DFT results

| Crystal | Symmetry | Case | Theory | Maximum power factor divided by relaxation time at 300 K [×10¹⁰ W/(m K² s)] | Maximum power factor divided by relaxation time at 600 K [×10¹⁰ W/(m K² s)] | Maximum power factor divided by relaxation time at 900 K [×10¹⁰ W/(m K² s)] |
|---|---|---|---|---|---|---|
| La3ONS2 | C2/m | holes | r2SCAN + spin-orbit coupling | 13 | 18 | 18 |